First-principles data

DFT (LDA) run on Cl₈GeSi₃ [No. 6] finished: unit cell volume = 302.9 Å³, number of formula units Z = 1
DFT-PBE run on rock-salt CTa [No. 225] finished: cell volume V = 89.66 Å³, number of atoms in the cell = 8
DFT-PBE run on InLiO [No. 111] finished: cell volume (12 atoms) = 206.0 Å³, volume per atom = 17.16 Å³
SevenNet-0 (machine-learned potential) run on Al₃InP₂Sb₂ [No. 8] finished: unit cell volume = 422.0 Å³, number of atoms in the cell = 16
r²SCAN+rVV10 run on AuNa₂Sb [No. 160] finished: unit cell volume (hexagonal axes, 12 atoms) = 285.6 Å³, volume per atom = 23.80 Å³
DFT-r2SCAN run on CuMg₂ [No. 70] finished: unit cell volume (48 atoms) = 847.2 Å³
DFT-r2SCAN run on GeHf₃N₂ [No. 194] finished: unit-cell volume = 165.7 Å³, number of formula units Z = 2
vdW-DF2 run on alpha-F₂Kr finished: unit cell volume = 115.5 Å³, number of formula units Z = 2